Simulation summary

Pt3Ni7 (C2/m) by PBEsol → magnetic moment per formula unit 5.62 μB
LuIr2B2 (I4/mmm) by r2SCAN → M_tot per f.u. 0.00 Bohr magnetons
In2USnCl8 (P-1) by r2SCAN+rVV10 → net magnetic moment 2.00 μB per formula unit
Sr2Mg2Sb3 (C2/m) by r2SCAN+rVV10 → total spin moment per formula unit 0.00 μB
Ti2S3 (P63/mmc) by r2SCAN (remark: the magnetic order is undecided) → net magnetisation 0.00 μB per formula unit
post-aragonite CaCO3 by r2SCAN → net magnetic moment 0.00 μB/formula unit
A15 Cr3Ga (Pm-3n) by r2SCAN0 (remark: in its own antiferromagnetic order) → magnetic moment 0.00 μB per formula unit
TiAl2 (I41/amd) by r2SCAN → net magnetic moment 0.00 μB per formula unit
SrCaZn (Pnma) by r2SCAN → magnetic moment per formula unit 0.00 μB
α-Na3PO4 (P-421c) by r2SCAN → magnetic moment per formula unit 0.00 μB
Sr2AuN (Cmcm) by r2SCAN → total spin moment per formula unit 0.00 μB
Mg3Ni3PdO8 (R-3m) by r2SCAN+U → magnetic moment 0.00 μB/formula unit